Calculations on tetragonal Si2BP (I-42d, tetragonal) (temperature: 900, bands: hse06, carriers: electrons, doping: 19) with AMSET without the carriers' screening of phonons (r2SCAN's bands fitted to HSE06's, with spin-orbit coupling) yield a mobility of electrons at 900 K by AMSET of 141 cm²/(V s), a mobility of electrons at 900 K by AMSET along the second-best axis of 186 cm²/(V s), a share of polar phonons in the pure crystal's scattering of electrons at 900 K of 75 %, a rate at which polar phonons scatter electrons in the pure crystal at 900 K of 24.9 per ps, a mobility with 10¹⁹ electrons per cm³ at 900 K by AMSET of 85 cm²/(V s) and a conductivity with 10¹⁹ electrons per cm³ at 900 K by AMSET of 137 S/cm.

With AMSET without the carriers' screening of phonons (r2SCAN's bands fitted to HSE06's, with spin-orbit coupling), we obtain for monoclinic BaGa4O7 (C2/c, monoclinic) a mobility of electrons at 900 K by AMSET of 7 cm²/(V s), a peak power factor with electrons at 900 K by AMSET of 1.9 μW/(cm K²), a Seebeck coefficient with 10¹⁹ electrons per cm³ at 900 K by AMSET of -312 μV/K, a peak figure of merit with electrons at 900 K for an assumed lattice of 0.15, a mobility of electrons at 900 K by AMSET along the second-best axis of 7 cm²/(V s) and a rate at which polar phonons scatter electrons in the pure crystal at 900 K of 642.1 per ps.

Calculations on trigonal Mg5CdO6 (P-3m1, trigonal) (temperature: 900, bands: hse06, carriers: electrons, doping: 19) with AMSET without the carriers' screening of phonons (r2SCAN's bands fitted to HSE06's, with spin-orbit coupling) yield a mobility of electrons at 900 K by AMSET of 4 cm²/(V s), a mobility of electrons at 900 K by AMSET along the second-best axis of 5 cm²/(V s), a share of polar phonons in the pure crystal's scattering of electrons at 900 K of 97 %, a rate at which polar phonons scatter electrons in the pure crystal at 900 K of 590.3 per ps, a mobility with 10¹⁹ electrons per cm³ at 900 K by AMSET of 4 cm²/(V s) and a conductivity with 10¹⁹ electrons per cm³ at 900 K by AMSET of 6 S/cm.